| compound | symmetry | method | result |
|---|---|---|---|
| ZnSnBi2 | Pmmn | DFT (PBEsol) | volume of the conventional unit cell 212.3 Å³; number of atoms in the cell 8 |
| AlRu₂Si | No. 225 | DFT (PBE) | volume of the conventional unit cell 206.7 Å³; number of formula units Z 4 |
| Lu2TeS | R-3m | SevenNet-l3i5 (machine-learned potential) | volume of the conventional unit cell (hexagonal axes) 283.2 Å³; number of formula units Z 3 |
| Ag₃AlO₃ | No. 155 | DFT (r2SCAN) | volume of the conventional unit cell (hexagonal axes, Z = 3) 313.0 Å³ |
| ordered Zn₀.₇₅Cd₀.₂₅Te | No. 215 | DFT (PBEsol) | volume of the conventional unit cell 236.1 Å³; number of atoms in the cell 8; volume per atom 29.51 Å³ |
| BiY₂ | No. 129 | r²SCAN+rVV10 | volume of the conventional unit cell 176.2 Å³; number of atoms in the cell 6 |
| Ga₂Mg₄Y | No. 136 | DFT (r2SCAN) | volume of the conventional unit cell (14 atoms) 301.0 Å³; volume per atom 21.50 Å³ |
| Al₈Cu₂Ni₅Rh | No. 65 | DFT (PBEsol) | volume of the conventional unit cell (Z = 2) 390.9 Å³ |
| Sc2Si | P4/nmm | BEEF-vdW | volume of the conventional unit cell 121.0 Å³; number of formula units Z 2 |
| LaNdO₃ | No. 156 | SevenNet-0+D3(BJ) (machine-learned potential) | volume of the conventional unit cell 78.94 Å³; number of atoms in the cell 5 |
| Na6SiSe | P-6m2 | DFT (PBEsol) | volume of the conventional unit cell 209.4 Å³; number of atoms in the cell 8 |
| HfO₄Ta | No. 129 | CHGNet 0.3.0 (machine-learned potential) | volume of the conventional unit cell (12 atoms) 128.3 Å³ |
| AlFe₂Ir₂SnTi₂ | No. 115 | DFT (PBEsol) | volume of the conventional unit cell 110.7 Å³; number of formula units Z 1 |
| Ca6MgCd3InGa | I4mm | SevenNet-l3i5 (machine-learned potential) | volume of the conventional unit cell 683.1 Å³; number of formula units Z 2; volume per atom 28.46 Å³ |
| I₆Na₂Te | No. 162 | vdW-DF3-opt1 | volume of the conventional unit cell 344.9 Å³; number of formula units Z 1 |
| C₅Ta₄Y | No. 87 | DFT (r2SCAN) | volume of the conventional unit cell (Z = 2) 236.2 Å³ |